Simulation summary

## La4In3GaO12 [P-1]
r2SCAN results
V/N: 13.6 Å3/atom

## MoIrZn<sub>2</sub> intermetallic [P4mm]
r2SCAN results
Drude plasma energy ħΩ_p: 4.72 eV
RMS Fermi velocity: 5.83 ×10⁵ m/s
ρ<sub>0λ</sub> product: 13.6 ×10⁻¹⁶ Ω m²
lowest free-carrier plasma energy: 4.22 eV
maximum plasma frequency: 4.95 eV
best-axis ρλ: 12.2 ×10⁻¹⁶ Ω m²

## Na<sub>2</sub>Sb<sub>2</sub>(C<sub>2</sub>O<sub>4</sub>)F<sub>6</sub> [C2/c]
r2SCAN results
rms displacement u<sub>rms</sub> of C along [100] at T = 298 K: 0.116 Å
rms displacement of C along the b axis at 298 K: 0.116 Å
u<sub>rms</sub> of C along c at 298 K: 0.158 Å
rms displacement u<sub>rms</sub> of O along [100] at T = 298 K: 0.140 Å
rms displacement of O along the b axis at 298 K: 0.124 Å
u<sub>rms</sub> of O along c at 298 K: 0.196 Å

## La<sub>6</sub>RhO<sub>12</sub> (lanthanum rhodium oxide) [R-3]
r2SCAN results
m<sub>e</sub>*: 7.30 m₀

## EuPdZn intermetallic [Pnma]
r2SCAN results
density of electronic states at ε<sub>F</sub>: 0.57 per eV per atom

## Li<sub>3</sub>TaO<sub>4</sub> (lithium tantalum oxide) [C2/m], +2% biaxial strain in the (001) plane, other dimensions held
r2SCAN results
lowest zone-centre optic mode frequency (negative when imaginary): 60.28 cm^-1
ε<sub>∞</sub> (isotropic average): 3.678
orientationally averaged refractive index in the long-wavelength limit: 1.918

## Ta<sub>3</sub>Cr<sub>2</sub> intermetallic [R-3m]
LDA results
V/N: 14.7 Å3/atom

## single-layer BiOI contacted by Pd(100)
r2SCAN+rVV10 results
unrelaxed interfacial cleavage energy: 1.093 J m⁻²
interlayer distance: 2.281 Å
work function Φ of the contact: 5.124 eV
shift of the vacuum level caused by the 2D overlayer: -0.615 eV